Calculated properties

Task: estimate the DFT-HSE06 result for Re on W's site in amorphous WO3 (remark: this method failed its lab check; a learned potential made the glass; the carrier often lies away from the defect).
Answer: standard deviation of the (-1/-2) trap level above EV among sites 0.22 eV, standard deviation of the (-2/-3) trap level above EV among sites 0.16 eV and standard deviation of the (0/-2) trap level above EV among sites 0.26 eV

Q: What does DFT-HSE06 give for a zinc interstitial defect (Zn_i) in amorphous Zr0.3333O0.6667 (remark: this method failed its lab check; a learned potential made the glass)?
A: The standard deviation of the (+2/+1) trap level above EV among sites is 0.38 eV, the standard deviation of the (+1/0) trap level above EV among sites is 0.33 eV and the standard deviation of the (+2/0) trap level above EV among sites is 0.35 eV.